alpha-NbO2 (space group I41/a)
functional: DFT (r2SCAN)
vibrational free energy at 50 K: 67 meV atom⁻¹
vibrational free energy at 100 K: 66 meV atom⁻¹
vibrational free energy at 200 K: 58 meV atom⁻¹
vibrational free energy at 298 K: 43 meV atom⁻¹
vibrational free energy at 600 K: -40 meV atom⁻¹
vibrational free energy at 1000 K: -205 meV atom⁻¹

Sc<sub>5</sub>GeTe<sub>4</sub> (space group I4/m, tetragonal)
functional: DFT (r2SCAN)
vibrational free energy at 50 K: 26 meV atom⁻¹
vibrational free energy at 100 K: 21 meV atom⁻¹
vibrational free energy at 200 K: -1 meV atom⁻¹
vibrational free energy at 298 K: -34 meV atom⁻¹
vibrational free energy at 600 K: -179 meV atom⁻¹
vibrational free energy at 1000 K: -432 meV atom⁻¹

Y<sub>2</sub>CaSi<sub>2</sub>S<sub>8</sub> (space group Cc, monoclinic)
functional: DFT (r2SCAN)
vibrational free energy at 50 K: 45 meV atom⁻¹
vibrational free energy at 100 K: 42 meV atom⁻¹
vibrational free energy at 200 K: 26 meV atom⁻¹
vibrational free energy at 298 K: 2 meV atom⁻¹
vibrational free energy at 600 K: -114 meV atom⁻¹
vibrational free energy at 1000 K: -325 meV atom⁻¹

Ba3CaIrO6 (space group R-3c)
functional: DFT (r2SCAN)
vibrational free energy at 50 K: 49 meV atom⁻¹
vibrational free energy at 100 K: 46 meV atom⁻¹
vibrational free energy at 200 K: 33 meV atom⁻¹
vibrational free energy at 298 K: 10 meV atom⁻¹
vibrational free energy at 600 K: -98 meV atom⁻¹
vibrational free energy at 1000 K: -298 meV atom⁻¹

Mn<sub>3</sub>Ni<sub>2</sub>O<sub>8</sub> (space group C2/m, monoclinic)
functional: r2SCAN+U
vibrational free energy at 50 K: 78 meV atom⁻¹
vibrational free energy at 100 K: 77 meV atom⁻¹
vibrational free energy at 200 K: 71 meV atom⁻¹
vibrational free energy at 298 K: 60 meV atom⁻¹
vibrational free energy at 600 K: -10 meV atom⁻¹
vibrational free energy at 1000 K: -157 meV atom⁻¹

SbAsTe3 (space group Pnma)
functional: r2SCAN+rVV10
vibrational free energy at 50 K: 17 meV atom⁻¹
vibrational free energy at 100 K: 9 meV atom⁻¹
vibrational free energy at 200 K: -22 meV atom⁻¹
vibrational free energy at 298 K: -65 meV atom⁻¹
vibrational free energy at 600 K: -241 meV atom⁻¹
vibrational free energy at 1000 K: -534 meV atom⁻¹